When tetragonal Ge4 Mn1 S5 in I4 is calculated with LDA (remark: not the ground state), the total spin moment per formula unit is 5.0 μB. We ran r2SCAN on orthorhombic Hf2 Re1 in Cmcm and found that its net moment is 0.00 μB/formula unit. We ran r2SCAN on hexagonal YGaO3 in P63cm and found that its total magnetic moment is 0.00 μB per formula unit. When trigonal H1 La1 Ni1 Si1 in P3m1 is calculated with r2SCAN, the total magnetic moment per formula unit is 0.00 μB. We ran optB88-vdW on CaAu(BF4)F6 in P3 and found that its magnetic moment is 0.00 μB/formula unit. When monoclinic O4 Sn1 Zr1 in P2/c is calculated with HSE06+D3, the magnetic moment is 0.00 μB/formula unit. When TiP3N6 in P21212 is calculated with r2SCAN+rVV10, the total spin moment is 0.00 μB per formula unit. When tetragonal Al1 Ir2 O6 in P42/mnm is calculated with r2SCAN, the total magnetic moment is 0.00 μB per formula unit. We ran r2SCAN-L on tetragonal Co4 Ge1 Mn2 Si1 in P4/mmm and found that its net magnetic moment is 10.0 μB/formula unit. When hexagonal Ag1 S7 Si1 Sm3 in P63 is calculated with r2SCAN (remark: 4f moments left out), the magnetic moment is 0.00 μB/formula unit. We ran PBE on tetragonal Fe1 Mn6 Ni7 in P4/mmm (remark: another spin order may be lower) and found that its total magnetic moment is 29.93 μB per formula unit. We ran HSE06 on ferroelectric orthorhombic hafnium oxide and found that its magnetic moment is 0.00 μB per formula unit. We ran PBEsol+SOC on high-temperature tetragonal La2NiO4 and found that its net moment per formula unit is 0.00 μB. We ran r2SCAN on rhombohedral Al5 Ca5 H2 Si3 in R3m and found that its magnetic moment is 0.00 μB/formula unit. We ran LDA on trigonal Co5 Ni4 Pt1 in P3m1 (remark: another spin order may be lower) and found that its magnetic moment is 11.49 μB/formula unit. When CaAl2Te4 in P4/nbm is calculated with HSEsol, the magnetic moment per formula unit is 0.00 μB. We ran r2SCAN on cubic Ag1 As1 Ba1 S3 in P213 and found that its total spin moment is 0.00 μB per formula unit. When monoclinic Cu1 S1 Sc1 Se1 in C2/m is calculated with r2SCAN, the total magnetic moment is 0.00 μB per formula unit. When Na2OsCl6 in R-3 is calculated with revTPSS (remark: other calculations of this phase find no net moment), the total magnetic moment per formula unit is 2.00 μB. When tetragonal Ba1 O12 Sr3 V4 in P4/mmm is calculated with PBE+U, the total spin moment per formula unit is 0.00 μB. We ran r2SCAN on ThFeNi4 in F-43m and found that its net magnetic moment is 4.16 μB/formula unit. We ran r2SCAN on Ti5Co6Al in Immm and found that its magnetic moment is 4.81 μB per formula unit. We ran r2SCAN on Ti12PdZn3 in P4/mmm and found that its magnetic moment is 1.53 μB per formula unit. When monoclinic Co1 Cs3 Fe1 O5 in Pm is calculated with r2SCAN+U, the total spin moment is 0.00 μB/formula unit.